Calculated properties

Compound	Symmetry	Theory	Result
CdYKSe3	Cmcm	r2SCAN+rVV10	conduction-band density-of-states effective mass 0.36 m₀; conduction-band effective DOS at room temperature 5.5e+18 cm⁻³; energy offset of the second conduction band from the first 0.26 eV; hole effective mass 1.1 m₀; mh* (DOS) 1.8 m₀; valence-band effective DOS at room temperature 5.9e+19 cm⁻³
SnAg4Mg5	P4/mmm	r2SCAN	electric field gradient (EFG) Vzz at tin nuclei -5.53 ×10²¹ V/m²; (Vxx − Vyy)/Vzz at the Sn site 0.00
tetragonal ScVO4(101) deposited on TiO2(110) (P42/mnm), coincidence cell 3	-	r2SCAN+rVV10 with HSE06 band edges	valence band offset (film relative to the substrate) -0.111 eV; conduction band offset (film relative to the substrate) 0.654 eV
SnNi5	Cmmm	r2SCAN	saturation magnetization 0.34 T; spin polarization at EF -61 %
Al3OsSc3Si2	P-62m	r2SCAN	absorption cross section per unit volume of a small sphere in water from 400 to 700 nm 9.8 μm²/μm³; absorption cross section per unit volume of a small sphere in water from 700 to 1350 nm 3.9 μm²/μm³
AgCaF3	Pnma	r2SCAN	conduction-band density-of-states effective mass 0.55 m₀; conduction-band effective DOS at room temperature 1e+19 cm⁻³; energy offset of the second conduction band from the first 1.83 eV; hole effective mass 9.8 m₀; mh* (DOS) 15 m₀; valence-band effective DOS at room temperature 1.5e+21 cm⁻³
Sm2O2Te	I4/mmm	HSE06	high-frequency dielectric constant ε∞ 6.11; n 2.47; Δn 0.272; sub-bandgap reflectance 0.180; electronic polarisability 15.4 Å³ per formula unit
C2H3CuN4	P21/c	r2SCAN+rVV10	3d orbital population per Cu atom (occupied states) 9.7; centroid of the occupied Cu 3d PDOS (E_VBM = 0) -0.97 eV; 2p orbital population per C atom (occupied states) 2.0; centroid of the occupied C 2p PDOS (E_VBM = 0) -6.69 eV; 2p orbital population per N atom (occupied states) 3.6; centroid of the occupied N 2p PDOS (E_VBM = 0) -6.05 eV